Computed values

Calculations on KLaSi(CN2)4 (P21212) with DFT-HSE06 yield a calculated direct band gap of 5.29 eV and a calculated E_g (with SOC) of 5.22 eV.

Calculations on a substitutional Sr impurity at the Ag site in AgZn2GaSe4 (I-42m, no. 121) with r²SCAN with HSE06 band edges yield a (+/0) defect level above the top of the valence band of 1.82 eV and a (+/0) defect level below the bottom of the conduction band of 0.02 eV.

With DFT-r2SCAN, we obtain for Li2RuF6 (P4_2/mnm, no. 136) a u_rms of Li along c at 298 K of 0.114 angstrom, an rms thermal displacement of Li atoms normal to the c axis at 298 K of 0.129 angstrom, a u_rms of Ru along c at 298 K of 0.075 angstrom, an rms thermal displacement of Ru atoms normal to the c axis at 298 K of 0.077 angstrom, a u_rms of F along c at 298 K of 0.101 angstrom and an rms thermal displacement of F atoms normal to the c axis at 298 K of 0.113 angstrom.

Calculations on Zn2P2S6 (R-3, no. 148) with r²SCAN+rVV10 yield a m_h* (ab plane) of 0.54 m0.